{"compound": "PbHOBr", "space_group": "P6_3mc", "method": "vdW-DF2", "conventional cell volume [Å³]": 179.0, "number of atoms in the cell": 8}
{"compound": "Mn2LiCsAs2", "space_group": "P4/nmm", "method": "r2SCAN+rVV10", "cell volume V [Å³]": 273.1, "number of formula units Z": 2}
{"compound": "Al2FeMn", "space_group": "I-4m2", "method": "MACE-MPA-0 (machine-learned potential)", "unit cell volume [Å³]": 104.4, "number of atoms in the cell": 8, "volume per atom [Å³]": 13.05}
{"compound": "RhYLaGe", "space_group": "Amm2", "method": "MS-B86bl", "volume of the unit cell (Z = 2) [Å³]": 190.3}